First-principles data

AlInN2 (P3m1) by HSE06 => total magnetization 0.00 μB per formula unit
Ag3SnTe3 (R-3) by r²SCAN => total magnetic moment per formula unit 0.00 μB
AlCaSiZn2 (Imm2) by r²SCAN => magnetic moment 0.00 μB/formula unit
K2ReNCl4 (P4mm) by rev-vdW-DF2 => magnetic moment per formula unit 0.00 μB
Mg2PoTe (P3m1) by r²SCAN+rVV10 => total magnetic moment 0.00 μB/formula unit
CrKO2 (C2/m) by PBEsol => total spin moment 0.00 μB per formula unit
cubic perovskite CdF3Rb by HSE06 => net moment per formula unit 0.00 μB
TiNF (P4/nmm) by r²SCAN+D4 => total magnetic moment per formula unit 0.00 μB
AgBi2O6Sb (Pm) by r²SCAN+rVV10 => magnetic moment per formula unit 0.00 μB
I2NbS (P1) by r²SCAN+rVV10 => total magnetic moment per formula unit 0.00 μB
RbSbTe2 (R-3m) by r²SCAN+rVV10 => net magnetic moment 0.00 μB per formula unit
CoCuPd8 (Cmmm) by r²SCAN (remark: another spin order may be lower) => total magnetic moment 4.56 μB per formula unit